Calculated properties

r2SCAN+rVV10 gives monoclinic NpRb₂S₆Tm₂ in C2/m, monoclinic an electric field gradient V_zz at Rb of -5.85 ×10²¹ V/m², a Rb-site field-gradient asymmetry parameter of 0.04, a Rb quadrupolar coupling magnitude of 18.9 MHz and a highest Rb NQR frequency of 9.45 MHz.

DFT-r2SCAN predicts that NpNiSn in Pnma has an electric field gradient V_zz at Ni of 1.59 ×10²¹ V/m², a Ni-site field-gradient asymmetry parameter of 0.92, a Ni quadrupolar coupling magnitude of 6.22 MHz, a highest Ni NQR frequency of 3.53 MHz, an electric field gradient V_zz at Sn of -3.79 ×10²¹ V/m² and a Sn-site field-gradient asymmetry parameter of 0.61.

DFT-r2SCAN predicts that monoclinic Al₄Pd₂Sc₃ in C2/m, monoclinic has an electric field gradient V_zz at Pd of 4.85 ×10²¹ V/m², a Pd-site field-gradient asymmetry parameter of 0.48, a Pd quadrupolar coupling magnitude of 77.4 MHz and a highest Pd NQR frequency of 22.3 MHz.

DFT-r2SCAN predicts that HfTiP2 in P63mc has an electric field gradient V_zz at Hf of -7.49 ×10²¹ V/m², a Hf-site field-gradient asymmetry parameter of 0.00, a Hf quadrupolar coupling magnitude of 610 MHz, a highest Hf NQR frequency of 131 MHz, an electric field gradient V_zz at Ti of -1.99 ×10²¹ V/m² and a Ti-site field-gradient asymmetry parameter of 0.00.

DFT-r2SCAN predicts that monoclinic AgCoGaLa₂ in P2₁/m, monoclinic has an electric field gradient V_zz at Ga of -3.40 ×10²¹ V/m², a Ga-site field-gradient asymmetry parameter of 0.98, a Ga quadrupolar coupling magnitude of 14.1 MHz and a highest Ga NQR frequency of 8.07 MHz.

r2SCAN+U+rVV10 gives monoclinic Br₈Fe₂K in C2/m, monoclinic an electric field gradient V_zz at K of -1.34 ×10²¹ V/m², a K-site field-gradient asymmetry parameter of 0.08, a K quadrupolar coupling magnitude of 1.96 MHz, a highest K NQR frequency of 0.981 MHz, an electric field gradient V_zz at Fe of 4.69 ×10²¹ V/m² and a Fe-site field-gradient asymmetry parameter of 0.14.

DFT-r2SCAN predicts that Ba2BiCuO6 in I4/mmm has an electric field gradient V_zz at Ba of 0.64 ×10²¹ V/m², a Ba-site field-gradient asymmetry parameter of 0.00, a Ba quadrupolar coupling magnitude of 3.66 MHz, a highest Ba NQR frequency of 1.83 MHz, an electric field gradient V_zz at Bi of -44.8 ×10²¹ V/m² and a Bi-site field-gradient asymmetry parameter of 0.00.

r2SCAN+rVV10 predicts that orthorhombic InS₅Sr₂Te in Cmc2₁, orthorhombic has an electric field gradient V_zz at In of -2.68 ×10²¹ V/m², an In-site field-gradient asymmetry parameter of 0.15, an In quadrupolar coupling magnitude of 50.1 MHz, a highest In NQR frequency of 8.33 MHz, an electric field gradient V_zz at Te of -61.9 ×10²¹ V/m² and a Te-site field-gradient asymmetry parameter of 0.15.

DFT-r2SCAN gives orthorhombic AgCu₃S₂ in Ibam, orthorhombic an electric field gradient V_zz at Ag of 5.01 ×10²¹ V/m², an Ag-site field-gradient asymmetry parameter of 0.21, an electric field gradient V_zz at S of -2.57 ×10²¹ V/m², a S-site field-gradient asymmetry parameter of 0.93, a S quadrupolar coupling magnitude of 4.31 MHz and a highest S NQR frequency of 2.45 MHz.

DFT-r2SCAN predicts that tetragonal As₂BaNi₂ has an electric field gradient V_zz at Ba of -5.01 ×10²¹ V/m², a Ba-site field-gradient asymmetry parameter of 0.00, a Ba quadrupolar coupling magnitude of 28.6 MHz, a highest Ba NQR frequency of 14.3 MHz, an electric field gradient V_zz at Ni of 0.84 ×10²¹ V/m² and a Ni-site field-gradient asymmetry parameter of 0.00.

r2SCAN+rVV10 predicts that TaPd2Te3 in P21/m has an electric field gradient V_zz at Ta of 6.87 ×10²¹ V/m², a Ta-site field-gradient asymmetry parameter of 0.76, a Ta quadrupolar coupling magnitude of 527 MHz and a highest Ta NQR frequency of 106 MHz.

DFT-r2SCAN predicts that hexagonal AgLaPd in P-62m, hexagonal has an electric field gradient V_zz at La of 3.07 ×10²¹ V/m², a La-site field-gradient asymmetry parameter of 0.09, a La quadrupolar coupling magnitude of 15.3 MHz, a highest La NQR frequency of 3.27 MHz, an electric field gradient V_zz at Ag of -5.38 ×10²¹ V/m² and an Ag-site field-gradient asymmetry parameter of 0.38.